r2SCAN+U gives potassium plutonium chloride (K₃PuCl₆) [#148] an average atomic basin volume of potassium from Bader analysis of 22.0 Å3, an average atomic basin volume of plutonium from Bader analysis of 20.6 Å3 and an average atomic basin volume of chlorine from Bader analysis of 37.2 Å3.
r2SCAN meta-GGA predicts that the (101) surface of magnesium cobalt iridium sulfide (MgCoIrS₄) [#74] (no spin) has a surface energy γ of 1.16 J m⁻².
r2SCAN meta-GGA predicts that yttrium scandium sulfide (YSc₅S₆) [#12] has an average atomic basin volume of yttrium from Bader analysis of 14.4 Å3, an average atomic basin volume of scandium from Bader analysis of 10.9 Å3 and an average atomic basin volume of sulfur from Bader analysis of 25.0 Å3.
PET-OMAD-S (machine-learned potential) gives AgCu2Al [Pm] (+2.4% uniaxial strain along [010], other dimensions held) a strain energy of 3.996 meV per atom and a longitudinal stress in uniaxial tension (+) or compression (−) of 3.708 GPa.
SevenNet-0+D3(BJ) (machine-learned potential) gives Be₃ZnS₃Se [#156] a lowest q = 0 optical phonon frequency ν_opt (minus sign if imaginary) of 70.61 cm^-1.
r2SCAN+rVV10 and r2SCAN predicts that thallium lead hafnium sulfide (Tl₂PbHfS₄) [#15] has a Froehlich coupling parameter of the electron polaron of 1.03, an e⁻ polaron binding energy of 29 meV, an electron polaron mass of 0.37 m0, a Fröhlich coupling constant α for holes of 1.16, a hole polaron binding energy of 33 meV and a hole effective mass including the polaron correction of 0.48 m0.
HSE06 hybrid DFT predicts that calcium platinum phosphide (Ca₂PtP₂) [#12] has a calculated band gap including spin-orbit coupling of 0.00 eV.
r2SCAN meta-GGA predicts that Zr₂Cu₂Ga intermetallic [#71] has a Curie-Weiss temperature θ_CW of 169 K.
r2SCAN+rVV10 predicts that HfMo₂Se₂Te₄ [#156] has a mass per unit volume of 7.318 g/cm³, a nearest-neighbor distance averaged over all atoms of 2.707 Å, a unit-cell edge length a of 3.584 Å, a lattice constant c of 21.19 Å and a mean Hf-site bond distance (CN = 6) of 2.667 Å.
r2SCAN shifted to the HSE06 gap + spin-orbit coupling predicts that Ti₂Pd₂InBi intermetallic [#122] has a calculated excess of the optical onset over the energy gap of 0.33 eV, a direct optical absorption onset E_onset at 10 μm⁻¹ of 1.27 eV, a direct optical absorption coefficient α at λ = 589 nm of 72 per μm and an ideal solar conversion efficiency of a 0.5 micron thick PV cell without phonon-assisted absorption of 16.2 %.
MS-PBEl gives Ag₂AuIn₄ intermetallic [#12] a density of states N(E) averaged over approximately E_F ± 0.2 eV of 0.385 states/eV per atom.
derived from HSE06, and from the study of self-trapping (r2SCAN, with the carrier's self-interaction removed), with any spin-orbit correction gives YVO4 [I41/amd] a calculated bandgap with any SOC correction, minus the depth of the hole polaron level of 3.69 eV.
r2SCAN meta-GGA predicts that Y₂Pd₄ZnAl₃ intermetallic [#115] has an unscreened Drude plasma frequency ħω_p of 5.17 eV, a lowest bare plasma energy over all polarisations of 4.13 eV, an energy of the lowest-lying plasmon of 13.32 eV, a −ε′/ε″ (633 nm) of 1.3, a solar absorptance of an opaque sample of 28 % and a T_lum (film thickness 10 nm) of 46 %.
r2SCAN+rVV10 with HSE06 band edges gives hexagonal MgMoN₂(0001) covered by orthorhombic Ca₂Si(100) a ΔE_v (film relative to the substrate) of -0.317 eV and a ΔE_c (film relative to the substrate) of -0.920 eV.
r2SCAN meta-GGA predicts that SrSc₂Ni₉ intermetallic [#166] has an electronic density of states at the Fermi level N(E_F) of 0.76 per eV per atom.
r2SCAN with HSE06 band edges predicts that arsenic-site oxygen (O_As) in AgAl₃As₂Se₂ [#115] has an emission FWHM at room temperature for hole capture in charge state 0 of 0.40 eV.
r2SCAN+rVV10 shifted to the HSE06 gap predicts that Ca₃AsBr₂Cl [#123] has a n_⊥c (λ = 589 nm) of 2.26 and a n (E ∥ c, λ = 589 nm) of 2.30.
r2SCAN+rVV10 gives Sr3Sn2As4 [C2/c] an elastic modulus c44 of 19.7 GPa, an elastic modulus c55 of 20.2 GPa, an elastic modulus c66 of 35.2 GPa, an elastic modulus c15 of 3.6 GPa, an elastic modulus c25 of -0.6 GPa and an elastic modulus c35 of 2.5 GPa.
r2SCAN meta-GGA predicts that La2IrAu3Al4 [P-4m2] has a d_NN(Au–Al) of 2.54 Å, a d_NN(Ir–Al) of 2.54 Å and a d_NN(La–Au) of 3.35 Å.
r2SCAN meta-GGA gives GeRuS [#31] (at 300 K) a lattice thermal conductivity κ_L of 16 W/m·K, a lattice thermal conductivity κ_pure of isotopically pure material of 17 W/m·K, a phonon thermal conductivity for a grain size of 100 nm of 7.8 W/m·K, a phonon thermal diffusivity D_ph of 6.9 mm²/s, a volumetric heat capacity at constant volume of 2.30 MJ/(m³ K) and an anharmonic phonon linewidth as a percentage of phonon frequency (weighted by heat capacity) of 0.48.
r2SCAN meta-GGA predicts that Rh₃ZnIn₃ intermetallic [#166] has an unscreened plasma frequency of 3.93 eV, an rms Fermi velocity ⟨v_F²⟩^(1/2) of 5.33 ×10⁵ m/s, an interconnect figure of merit ρλ of 18.5 ×10⁻¹⁶ Ω m², a minimum plasma frequency of 3.81 eV, an ω_p,max of 3.98 eV and a resistivity–mean free path product along the best axis of 18.3 ×10⁻¹⁶ Ω m².
r2SCAN meta-GGA gives Mg₄HfIn₇ intermetallic [#164] an ε_2 at 3 eV excluding the intraband (Drude) term of 8.3 and an ε_2 at 5 eV excluding the intraband (Drude) term of 1.9.
DFT (PBEsol) predicts that calcium tin germanide (Ca₄Sn₃Ge) [#25] has a bulk modulus B_0 of 44 GPa.
r2SCAN meta-GGA predicts that Fe7B3 [P63mc] (remark: metallic, and in good metals electrons carry most of the heat) has a K/μ of 2.22, a v_l of 6.82 km s⁻¹, a transverse elastic wave velocity v_t of 3.62 km s⁻¹, an average sound velocity of 4.04 km s⁻¹, a T_D of 567 K and a theoretical minimum κ_L of 1.7 W/m·K.